Calculated properties

r²SCAN predicts that YScMgRu (P4mm) has a distance between the nearest scandium and ruthenium atoms of 2.75 angstrom, a distance between the nearest yttrium and ruthenium atoms of 2.94 angstrom and a distance between the nearest scandium and magnesium atoms of 3.25 angstrom. r²SCAN gives Pd4AgAu3 (R-3m) a mean atomic volume of 16.1 Å^3/atom. PBEsol+DMFT at 600 K with U = 6.6 eV and a fixed double counting predicts that Al₂Fe₃Ge₄ (Cmcm, no. 63) (u: 6.6, double counting: fixed, bands: pbesol, kelvin: 600) has a DMFT magnetic-ion character of the band-edge states (lesser of the two edge values, 0 if there is no gap or a broad band defines it) of 0.00 %. r²SCAN gives Be3WN4 (Pmn21) a calculated energy band gap of 3.34 eV. HSE06 + SOC predicts that hole-type charge carriers in molybdic anhydride (R3c, no. 161) has a thermoelectric power (TEP) at 300 K with doping of 1e+18 per cubic centimetre of 757 μV K⁻¹, a thermoelectric power (TEP) at 300 K with doping of 1e+19 per cubic centimetre of 559 μV K⁻¹, a thermoelectric power (TEP) at 300 K with doping of 1e+20 per cubic centimetre of 365 μV K⁻¹ and a thermoelectric power (TEP) at 300 K with doping of 1e+21 per cubic centimetre of 190 μV K⁻¹. r²SCAN predicts that Al₅BO₅ (P3, no. 143) has a high-frequency dielectric constant ε_∞ (r2SCAN) of 3.94. r²SCAN predicts that SnAu₂Ba₅ (I4/mcm, no. 140) has a stiffness coefficient c11 of 37.6 GPa, a stiffness coefficient c12 of 20.8 GPa, a stiffness coefficient c13 of 18.1 GPa, a stiffness coefficient c33 of 29.5 GPa, a stiffness coefficient c44 of 7.6 GPa and a stiffness coefficient c66 of 9.8 GPa. r2SCAN with HSE06 band edges gives F_O in M-yttrium orthotantalate (8f lattice site located at 0.16, 0.29, 0.66) an E_ZPL (hole capture, initial charge 0) of 4.40 eV, a Franck–Condon shift for hole capture at charge 0 of 1.03 eV, an avg. phonon energy (h⁺ capture at q = 0) of 74 meV, a Huang–Rhys factor S (lower bound, hole capture, q = 0) of 13.9, a classical nonradiative hole-trapping barrier (defect charge 0 before capture) of 2.74 eV and a PL peak position for radiative hole capture by the 0 charge state of 3.36 eV. SevenNet-0 (machine-learned potential) gives CuSiAsS (R3m, no. 160) a softest optical mode frequency at q = 0 (negative if unstable) of 74.14 1/cm. r²SCAN predicts that PtRh₂Fe₅ (I4/mmm, no. 139) has a color coordinate L* of 79, an a* (CIELAB colour) of 0.00, a b* of -2 and a CIELAB chroma C* of 2. r²SCAN predicts that Sc₈GeAs₅ (I4̄, no. 82) has a resistivity–mean free path product along the worst axis of 35.5 ×10⁻¹⁶ Ω m² and a spin polarization of the current of 84 %. r²SCAN predicts that InMg₃N (Pm3̄m, no. 221) has a ν (Hill average) of 0.234, an aggregate compressional wave velocity V_P of 5.983 km s⁻¹, a polycrystalline transverse sound velocity of 3.526 km s⁻¹ and a Debye temperature (elastic) of 457.0 K. r2SCAN+rVV10 gives the Mössbauer hyperfine parameters of 119Sn in SnSiSe₃ (P3̄1m, no. 162) a tin isomer shift referenced to SnO₂ or CaSnO₃ of 2.96 mm/s, a quadrupolar splitting for Sn of -0.02 mm/s, a main component V_zz of the EFG tensor at Sn of 0.25 ×10²¹ V/m² and an EFG asymmetry parameter η at the Sn site of 0.00. GGA-PBEsol predicts that Mn3Sn (P63/mmc) has a unit cell dimension a of 5.366 angstrom, a unit-cell edge length c of 4.248 angstrom, a density of 8.887 g/cm3, a mean nearest-neighbour distance of 2.495 angstrom, a smallest first-neighbour distance of manganese of 2.430 angstrom and a maximum distance from Mn to its first-shell neighbors of 2.936 angstrom. r²SCAN gives V₃Ag₂TeS₆ (Pm, no. 6) a stiffness coefficient c44 of 25.5 GPa, a stiffness coefficient c55 of 51.8 GPa, a stiffness coefficient c66 of 25.8 GPa, a stiffness coefficient c15 of 0.3 GPa, a stiffness coefficient c25 of -0.6 GPa and a stiffness coefficient c35 of 1.3 GPa. HSE predicts that the ordered Tl₂S₀.₅Se₀.₅ (010) surface (C2/m, no. 12) (slab thickness = 8.7 Å) has a calculated minimum vertical band gap of 0.877 eV.